La3NiGa3 in No. 12 by DFT (r2SCAN) -> states at the Fermi level per eV per atom of its element (La 5d) 0.81, states at the Fermi level per eV per atom of its element (La 4f) 0.087, states at the Fermi level per eV per atom of its element (Ni 3d) 0.53, states at the Fermi level per eV per atom of its element (Ga 4s) 0.029, states at the Fermi level per eV per atom of its element (Ga 4p) 0.58
NiAlIO6 in No. 102 by DFT (r2SCAN) -> formation energy -1.35 eV/atom
La2NiIrGe4 in Amm2 by DFT (r2SCAN) -> states at the Fermi level per eV per atom of its element (La 5d) 0.50, states at the Fermi level per eV per atom of its element (La 4f) 0.091, states at the Fermi level per eV per atom of its element (Ni 3d) 0.59, states at the Fermi level per eV per atom of its element (Ir 5d) 0.41, states at the Fermi level per eV per atom of its element (Ge 4s) 0.050, states at the Fermi level per eV per atom of its element (Ge 4p) 0.28
CuMoO3F2 in No. 11 by r²SCAN and HSE06 -> strongest infrared line 555 cm-1, strongest infrared line's intensity 2298 km/mol, total infrared intensity 7872 km/mol, highest polar longitudinal frequency 1020 cm-1
LaYGaGe in No. 38 by DFT-PBEsol -> resistivity at 300 K 67.2 μΩ cm
LaYMo2O8 in No. 82 by r²SCAN+U -> electron density of states mass 5.5 m_e, effective density of conduction states at 300 K 3.3e+20 per cm³, distance to the next conduction band of its spin 0.11 eV, hole mass 4.7 m_e, hole density of states mass 4.7 m_e, effective density of valence states at 300 K 2.5e+20 per cm³
Pd3Ga7 in No. 229, conduction electrons by HSE06 + spin-orbit coupling -> Seebeck coefficient at 600 K (doping 1e+18 per cm³) 2 μV/K, Seebeck coefficient at 600 K (doping 1e+19 per cm³) 2 μV/K, Seebeck coefficient at 600 K (doping 1e+20 per cm³) 2 μV/K, Seebeck coefficient at 600 K (doping 1e+21 per cm³) 4 μV/K
cubic CdS(110)/hexagonal Ba4Ta2O9(10-10) interface by r²SCAN+rVV10 with HSE06 band edges -> valence offset (film less substrate) -0.117 eV, conduction offset (film less substrate) -3.61 eV
NaB7C2 in No. 123 by hybrid DFT (HSE06) -> calculated least direct gap 1.43 eV
ScRh6P4 in P-6 by DFT (r2SCAN) (remark: has imaginary modes) -> most imaginary phonon frequency -10 cm-1, highest phonon frequency 470 cm-1
Ga2SnGeS6 in No. 43 by DFT (r2SCAN) -> formation energy -0.59 eV/atom
Li2UPuBr8 in No. 10 by hybrid DFT (HSE06) -> calculated least direct gap 1.68 eV
NiZn5 in No. 38 by DFT (r2SCAN) -> states at the Fermi level 0.32 per eV per atom
Na3Mn2PuO6 in C2/m by r²SCAN+U shifted to the HSE06 gap -> refractive index at 589 nm (at 28° from a) 1.69, refractive index at 589 nm (nearly perpendicular to the ab plane) 1.92, refractive index at 589 nm (at 29° from b) 2.13
HfMnGe in No. 189 by DFT (r2SCAN) -> magnetic moment 0.94 μB/atom
Mg3Ag in No. 194 by DFT (r2SCAN) -> magnetic moment 0.00 μB/atom